LDA run on Zr2Al [I4/mcm], (1 0 1) face, 12.7-Å-thick slab finished: work function = 3.92 eV
r²SCAN run on CaBe2Ge2-type BaPt2As2, (1 1 1) face finished: work function = 3.68 eV
PBE run on HfNbSe2Te2, ultrathin sheet (remark: doubtful) finished: work function = 4.50 eV
PBE run on LaRuGe [P4/nmm], (0 0 1) face finished: work function = 2.25 eV
PBEsol run on rhombohedral trinickel carbide, (10-10) face, 6.5-Å-thick slab finished: work function = 4.91 eV
r²SCAN run on ZrBe2 [P6/mmm], (11-22) surface finished: work function = 3.81 eV
r²SCAN run on Rh3In3Sn4 [Im-3m], (110) surface finished: work function = 4.27 eV
r²SCAN run on Zr2Al5Sn [P4/mmm], (110) surface finished: work function = 4.14 eV
r2SCAN+rVV10 run on rock-salt cerium monophosphide, (1 0 0) face finished: work function = 3.20 eV
r2SCAN+rVV10 run on L10 TiGa, (1 0 0) face finished: work function = 4.56 eV
AM05 run on MgZn2-type YRe2, (10-10) face, 14.1-Å-thick slab finished: work function = 2.51 eV
r2SCAN+rVV10 run on B19 VPt [Pmma], (100) surface finished: work function = 4.74 eV
r²SCAN run on YPd2Ga2 [I4/mmm], (1 0 3) face finished: work function = 4.29 eV
WC run on Fe2CoPd [P4/mmm], (1 1 0) face, 7.8-Å-thick slab finished: work function = 4.74 eV
r²SCAN run on tetragonal pentatantalum trisilicide, (2 1 1) face finished: work function = 4.34 eV
r²SCAN run on Hf2IrPt4Au [P-62m], (10-10) face finished: work function = 4.97 eV